Simulation summary

compound  space group  functional  remark  total magnetic moment [μB per formula unit]
InVO<sub>4</sub>  Cmcm, no. 63  DFT-r2SCAN  -  0.00
EuTa<sub>2</sub>O<sub>6</sub>  Pnma, no. 62  DFT-r2SCAN  -  0.00
LaTiOsO<sub>6</sub>  P312, no. 149  DFT-r2SCAN  -  0.00
Hf<sub>3</sub>NiPt<sub>2</sub>  Cmcm, no. 63  DFT-r2SCAN  -  0.00
Sc<sub>2</sub>TiNi<sub>9</sub>  P4/mmm, no. 123  DFT-r2SCAN  -  1.13
L11 NiCu  R-3m  DFT (LDA)  -  0.00
WTc<sub>2</sub>Si  Fm-3m, no. 225  DFT-r2SCAN  -  0.00
CrVO<sub>3</sub>  R3c, no. 161  r²SCAN+rVV10  the magnetic order is undecided  1.0
quaternary Heusler TiFeCoSn  -  DFT-r2SCAN  -  0.00
TaPt<sub>4</sub>Ni<sub>4</sub>  I4/mmm, no. 139  DFT-HSE06  another spin order may be lower  4.60
WO<sub>3</sub>  I4<sub>1</sub>md, no. 109  DFT-r2SCAN  -  0.00
monoclinic NiPO2F3  #9  r²SCAN+U+rVV10  -  0.00
antiperovskite Co<sub>3</sub>InN  -  AM05  -  2.52
cubic Ba2TiReO6  #225  DFT-r2SCAN  -  0.00
Fe<sub>2</sub>Co<sub>3</sub>Ni<sub>3</sub>  P4mm, no. 99  DFT-PBEsol  another spin order may be lower  11.70
α-Ga<sub>2</sub>O<sub>3</sub>  -  PBE0  -  0.00